With r2SCAN, we obtain for NiCo$_{3}$Y$_{2}$ (R$\bar{3}$m) a volume of the unit cell (hexagonal axes, Z = 3) of 279.0 Å³.
Calculations on HfZr3O8 (Pmmm) with PET-MAD-S 1.6 (machine-learned potential) yield a volume of the unit cell of 130.7 Å³ and a number of formula units Z of 1.
Calculations on LiBa2InS4 (Ama2) with r2SCAN+rVV10 yield a volume of the unit cell (32 atoms) of 827.5 Å³.
With r2SCAN+U, we obtain for Ti$_{7}$Cr$_{8}$GaF$_{48}$ (I4/mmm) a volume of the unit cell of 1939 Å³, a number of atoms in the cell of 128 and a volume per atom of 15.15 Å³.
With PET-OMat-S (machine-learned potential), we obtain for Sc3IrGaAl2Ge2 (Amm2) a volume of the unit cell of 318.8 Å³, a number of atoms in the cell of 18 and a volume per atom of 17.71 Å³.
With PBE, we obtain for NbRuSr$_{2}$O$_{6}$ (P4/mmm) a volume of the unit cell (Z = 1) of 130.1 Å³.
Calculations on cubic Tl2SiF6 (Fm-3m) with LDA yield a volume of the unit cell (Z = 4) of 544.4 Å³ and a volume per atom of 15.12 Å³.
With PET-OMAD-S (machine-learned potential), we obtain for AlGaBAs$_{3}$ (Imm2) a volume of the unit cell (Z = 2) of 233.9 Å³.
With r2SCAN, we obtain for YZr5 (P-62m) a volume of the unit cell of 148.1 Å³ and a number of formula units Z of 1.
With r2SCAN+rVV10, we obtain for MgCsAs (P2$_{1}$3) a volume of the unit cell of 390.1 Å³ and a number of formula units Z of 4.
With PET-MAD-S 1.6 (machine-learned potential), we obtain for NbWSiN (Pmm2) a volume of the unit cell (4 atoms) of 53.08 Å³ and a volume per atom of 13.27 Å³.
With PBE+D3(BJ), we obtain for Cd$_{3}$S$_{2}$Se (C2) (remark: doubtful) a volume of the unit cell of 264.2 Å³ and a number of atoms in the cell of 12.